r²SCAN predicts that a (001) slab of tetragonal BaAl2Si2 [I4/mmm] (terminated by a half layer of Ba over Si) has a surface energy σ of 0.57 J m-2.

r²SCAN gives a (110) slab of orthorhombic ThAu [Cmcm] (terminated by Au over Th) a surface energy σ of 1.19 J m-2.

r2SCAN+U predicts that the (02-21) surface of LiCrTc2O6 [R3] (remark: may be polar) has a surface energy σ of 1.80 J m-2.

r²SCAN predicts that the (11-21) surface of RuS [P63/mmc] (remark: perhaps lowered by a distortion) has a surface energy σ of 0.51 J m-2.